- Rb$_2$NiIO$_6$ in C2/m, no. 12: r²SCAN conventional cell volume 333.4 Å³, number of atoms in the cell 20
- Ag$_2$TeS in P2$_1$/c, no. 14: GGA-PBE unit cell volume 401.3 Å³, number of formula units Z 4
- Cs$_2$K$_2$Cd$_4$AsP$_3$ in Cm, no. 8: CAM-B3LYP cell volume 752.7 Å³, number of formula units Z 2
- cadmium copper phosphide CdCuP in P6$_3$/mmc, no. 194: GGA-PBEsol cell volume (6 atoms) 99.07 Å³, volume per atom 16.51 Å³